Calculated properties

Formula; Symmetry; Case; Functional; Result
sulvanite-type Cu₃TaSe₄; P4̄3m; temperature: 300; Boltzmann equation in r2SCAN; "Tr(κ_L)/3 at 300 K from DFT (r2SCAN) and the Boltzmann transport equation 5.66 W/m·K; r2SCAN BTE phonon thermal conductivity κ_ph in the direction of poorest heat conduction at 300 K 5.66 W/m·K; κ_ph anisotropy ratio (max/min, 300 K, r2SCAN-BTE) 1.00; average phonon linewidth-to-frequency ratio at 300 K from the Boltzmann transport equation with r2SCAN 1.94 %; proportion of κ_L due to wave-like phonon tunnelling at 300 K (Boltzmann equation, r2SCAN) 1.65 %"
Au1 Li2 Ta1 Te4; P4̄2m; temperature: 300; Boltzmann equation in r2SCAN; "Tr(κ_L)/3 at 300 K from DFT (r2SCAN) and the Boltzmann transport equation 2.13 W/m·K; r2SCAN BTE phonon thermal conductivity κ_ph in the direction of poorest heat conduction at 300 K 1.39 W/m·K; κ_ph anisotropy ratio (max/min, 300 K, r2SCAN-BTE) 2.62; mean phonon Γ/ω (r2SCAN, 300 K) 2.9 %; proportion of κ_L due to wave-like phonon tunnelling at 300 K (Boltzmann equation, r2SCAN) 1.96 %"
Mo1 O3; R3̄; temperature: 300; Boltzmann equation in r2SCAN; "Tr(κ_L)/3 at 300 K from DFT (r2SCAN) and the Boltzmann transport equation 4.21 W/m·K; r2SCAN BTE phonon thermal conductivity κ_ph in the direction of poorest heat conduction at 300 K 4.18 W/m·K; κ_ph anisotropy ratio (max/min, 300 K, r2SCAN-BTE) 1.02; average phonon linewidth-to-frequency ratio at 300 K from the Boltzmann transport equation with r2SCAN 1.94 %; proportion of κ_L due to wave-like phonon tunnelling at 300 K (Boltzmann equation, r2SCAN) 15.16 %"